Calculated properties

Task: estimate the r²SCAN result for intermetallic Sc2CrRh9 (P4/mmm, #123).
Answer: mean Bader basin volume (Sc) 9.2 Å³, mean Bader basin volume (Cr) 9.6 Å³ and mean Bader basin volume (Rh) 16.1 Å³

Q: What does r²SCAN give for ScSnO2F (P4mm) (remark: signs depend on the cell's orientation)?
A: The piezoelectric stress coefficient (e15) is 0.12 C/m², the piezoelectric stress coefficient (e31) is 0.30 C/m² and the piezoelectric stress coefficient (e33) is -0.81 C/m².

Q: What does rVV10 give for cubic NaClO3?
A: The elastic constant C33 is 63.0 GPa, the elastic constant C44 is 13.5 GPa and the elastic constant C66 is 13.5 GPa.
In experiments on it, the C44 is 11.56 GPa (single crystal).

Task: estimate the r²SCAN+rVV10 with HSE06 band edges result for the Nb5Si3 (101)/ZnPtF6 (01-12) interface (remark: this method failed a lab check: a barrier's change between two metals on one substrate).
Answer: electron barrier 0.83 eV and hole barrier 3.43 eV

Task: estimate the GGA-PBEsol result for the titanium tin oxide TiSnO4 (I-4m2, #119) (biaxial ε_∥ = +3%, (001) plane).
Answer: lowest optical phonon at the zone centre (negative if imaginary) -105.7 cm⁻¹

Q: What does AM05 give for Ga2In2As3Sb (P3m1, #156)?
A: The density of states within about 0.2 eV of the Fermi level is 0.033 states/eV per atom.

Task: estimate the r²SCAN result for Ce2N2H (P-3m1, #164).
Answer: site moments (Ce) 0.48 μB and site moments (N) -0.04 μB

Task: estimate the r²SCAN+rVV10 result for GeSiTe3 (P-3, #147) (temperature: 300).
Answer: lattice thermal conductivity in its best direction at 300 K by the Boltzmann equation in r2SCAN 1.09 W/(m K), mean lattice thermal conductivity with one isotope of each element at 300 K by the Boltzmann equation in r2SCAN 0.97 W/(m K), share of the heat-carrying phonons' scattering that is by four-phonon collisions at 300 K by the Boltzmann equation in r2SCAN 20.4 %, free path beyond which half of the heat is carried at 300 K by the Boltzmann equation in r2SCAN 11.6 nm, lattice thermal conductivity along a at 300 K by the Boltzmann equation in r2SCAN 1.09 W/(m K) and lattice thermal conductivity along b at 300 K by the Boltzmann equation in r2SCAN 1.09 W/(m K)